Compound & Functional & Remark & Result \\
\hline
amorphous (SiO₂)₀.₅₈₈(SrO)₀.₂₂₇(ZrO₂)₀.₁₅₅(Al₂O₃)₀.₀₃₁ & r2SCAN+rVV10 & a learned potential made the glass; this method failed its lab check; its conductivities tend to be low & Allen-Feldman thermal conductivity (600 K) 0.800 W/(m K) \\
amorphous (SnO₂)₀.₇₁₁(Ga₂O₃)₀.₁₁₁(SiO₂)₀.₁₇₈ & r2SCAN+rVV10 & a learned potential made the glass; this method failed its lab check; its conductivities tend to be low & Allen-Feldman thermal conductivity (100 K) 0.402 W/(m K); Allen-Feldman thermal conductivity (150 K) 0.537 W/(m K); Allen-Feldman thermal conductivity (200 K) 0.628 W/(m K); Allen-Feldman thermal conductivity (250 K) 0.691 W/(m K); Allen-Feldman thermal conductivity (400 K) 0.791 W/(m K); Allen-Feldman thermal conductivity (500 K) 0.822 W/(m K) \\
amorphous (Ta₂O₅)₀.₅₅(HfO₂)₀.₄₅ & r2SCAN+rVV10 & a learned potential made the glass; this method failed its lab check; its conductivities tend to be low & Allen-Feldman thermal conductivity (100 K) 0.364 W/(m K); Allen-Feldman thermal conductivity (150 K) 0.490 W/(m K); Allen-Feldman thermal conductivity (200 K) 0.585 W/(m K); Allen-Feldman thermal conductivity (250 K) 0.655 W/(m K); Allen-Feldman thermal conductivity (400 K) 0.777 W/(m K); Allen-Feldman thermal conductivity (500 K) 0.817 W/(m K) \\
amorphous La75Hf25 oxide & r2SCAN+rVV10 & a learned potential made the glass; this method failed its lab check; its conductivities tend to be low & Allen-Feldman thermal conductivity (100 K) 0.433 W/(m K); Allen-Feldman thermal conductivity (150 K) 0.566 W/(m K); Allen-Feldman thermal conductivity (200 K) 0.654 W/(m K); Allen-Feldman thermal conductivity (250 K) 0.711 W/(m K); Allen-Feldman thermal conductivity (400 K) 0.792 W/(m K); Allen-Feldman thermal conductivity (500 K) 0.816 W/(m K) \\
amorphous As₂₄S₇₆ & r2SCAN+rVV10 & a learned potential made the glass; this method failed its lab check; its conductivities tend to be low & Allen-Feldman thermal conductivity (100 K) 0.146 W/(m K); Allen-Feldman thermal conductivity (150 K) 0.157 W/(m K); Allen-Feldman thermal conductivity (200 K) 0.163 W/(m K); Allen-Feldman thermal conductivity (250 K) 0.166 W/(m K); Allen-Feldman thermal conductivity (400 K) 0.169 W/(m K); Allen-Feldman thermal conductivity (500 K) 0.170 W/(m K) \\
amorphous Si₂₅C₄₈H₂₇ (at.%, 2.115 g/cm3) & r2SCAN+rVV10 & a learned potential made the glass; this method failed its lab check; its conductivities tend to be low & Allen-Feldman thermal conductivity (600 K) 0.947 W/(m K) \\
amorphous (Bi₂O₃)₀.₄₁₄(PbO)₀.₄₃₈(Al₂O₃)₀.₁₄₈ & r2SCAN+rVV10 & a learned potential made the glass; this method failed its lab check; its conductivities tend to be low & Allen-Feldman thermal conductivity (100 K) 0.243 W/(m K); Allen-Feldman thermal conductivity (150 K) 0.316 W/(m K); Allen-Feldman thermal conductivity (200 K) 0.367 W/(m K); Allen-Feldman thermal conductivity (250 K) 0.401 W/(m K); Allen-Feldman thermal conductivity (400 K) 0.453 W/(m K); Allen-Feldman thermal conductivity (500 K) 0.467 W/(m K) \\
amorphous Si₃₇Te₆₃ & r2SCAN+rVV10 & a learned potential made the glass; this method failed its lab check; its conductivities tend to be low & Allen-Feldman thermal conductivity (100 K) 0.107 W/(m K); Allen-Feldman thermal conductivity (150 K) 0.114 W/(m K); Allen-Feldman thermal conductivity (200 K) 0.118 W/(m K); Allen-Feldman thermal conductivity (250 K) 0.120 W/(m K); Allen-Feldman thermal conductivity (400 K) 0.123 W/(m K); Allen-Feldman thermal conductivity (500 K) 0.124 W/(m K) \\
amorphous Ge₁₅P₁₂Se₇₃ & r2SCAN+rVV10 & a learned potential made the glass; this method failed its lab check; its conductivities tend to be low & Allen-Feldman thermal conductivity (600 K) 0.141 W/(m K) \\
amorphous Ag₂₀Ga₁₉Ge₂₇Se₃₄ & r2SCAN+rVV10 & a learned potential made the glass; this method failed its lab check; its conductivities tend to be low & Allen-Feldman thermal conductivity (100 K) 0.221 W/(m K); Allen-Feldman thermal conductivity (150 K) 0.240 W/(m K); Allen-Feldman thermal conductivity (200 K) 0.247 W/(m K); Allen-Feldman thermal conductivity (250 K) 0.251 W/(m K); Allen-Feldman thermal conductivity (400 K) 0.255 W/(m K); Allen-Feldman thermal conductivity (500 K) 0.256 W/(m K) \\
amorphous Si91Sr9 oxynitride with 60% N & r2SCAN+rVV10 & a learned potential made the glass; this method failed its lab check; its conductivities tend to be low & Allen-Feldman thermal conductivity (600 K) 1.30 W/(m K) \\
amorphous (Ta₂O₅)₀.₄₂₆(PbO)₀.₅₂₉(Nb₂O₅)₀.₀₄₄ & r2SCAN+rVV10 & a learned potential made the glass; this method failed its lab check; its conductivities tend to be low & Allen-Feldman thermal conductivity (600 K) 0.604 W/(m K) \\
amorphous Hf₃₃.₃₃O₆₆.₆₇ (at.%) & r2SCAN+rVV10 & a learned potential made the glass; this method failed its lab check; its conductivities tend to be low & Allen-Feldman thermal conductivity (600 K) 1.02 W/(m K) \\
amorphous Sn₈Ge₂₈Te₆₄ & r2SCAN+rVV10 & a learned potential made the glass; this method failed its lab check; its conductivities tend to be low & Allen-Feldman thermal conductivity (600 K) 0.151 W/(m K) \\
amorphous Ge₁₈As₄₁Te₄₁ & r2SCAN+rVV10 & a learned potential made the glass; this method failed its lab check; its conductivities tend to be low & Allen-Feldman thermal conductivity (600 K) 0.134 W/(m K) \\
amorphous Hf₀.₇La₀.₃O₀.₇₄N₀.₇₄ & r2SCAN+rVV10 & a learned potential made the glass; this method failed its lab check; its conductivities tend to be low & Allen-Feldman thermal conductivity (600 K) 0.871 W/(m K) \\
amorphous Si₄₃N₂₉H₂₈ (at.%, 2.331 g/cm3) & r2SCAN+rVV10 & a learned potential made the glass; this method failed its lab check; its conductivities tend to be low & Allen-Feldman thermal conductivity (600 K) 0.925 W/(m K) \\
amorphous Ge₄₉Sb₁₂Se₃₉ & r2SCAN+rVV10 & a learned potential made the glass; this method failed its lab check; its conductivities tend to be low & Allen-Feldman thermal conductivity (600 K) 0.206 W/(m K) \\
amorphous (Ga₂O₃)₀.₂₉(SnO₂)₀.₄₅₂(ZnO)₀.₂₅₈ & r2SCAN+rVV10 & a learned potential made the glass; this method failed its lab check; its conductivities tend to be low & Allen-Feldman thermal conductivity (600 K) 1.02 W/(m K) \\
amorphous Ge₂₉As₁₂Te₅₉ & r2SCAN+rVV10 & a learned potential made the glass; this method failed its lab check; its conductivities tend to be low & Allen-Feldman thermal conductivity (600 K) 0.135 W/(m K) \\
amorphous (ZrO₂)₀.₆₉₃(Al₂O₃)₀.₂₃₅(Ta₂O₅)₀.₀₇₂ & r2SCAN+rVV10 & a learned potential made the glass; this method failed its lab check; its conductivities tend to be low & Allen-Feldman thermal conductivity (600 K) 1.19 W/(m K) \\
amorphous Si₃₃.₃₃O₆₆.₆₇ (at.%) & r2SCAN+rVV10 & a learned potential made the glass; this method failed its lab check; its conductivities tend to be low & Allen-Feldman thermal conductivity (100 K) 0.495 W/(m K); Allen-Feldman thermal conductivity (150 K) 0.691 W/(m K); Allen-Feldman thermal conductivity (200 K) 0.827 W/(m K); Allen-Feldman thermal conductivity (250 K) 0.925 W/(m K); Allen-Feldman thermal conductivity (400 K) 1.10 W/(m K); Allen-Feldman thermal conductivity (500 K) 1.16 W/(m K) \\
amorphous Ge₂₁S₇₉ & r2SCAN+rVV10 & a learned potential made the glass; this method failed its lab check; its conductivities tend to be low & Allen-Feldman thermal conductivity (600 K) 0.167 W/(m K) \\
amorphous Sn63Ga22Zn15 oxide & r2SCAN+rVV10 & a learned potential made the glass; this method failed its lab check; its conductivities tend to be low & Allen-Feldman thermal conductivity (600 K) 0.952 W/(m K) \\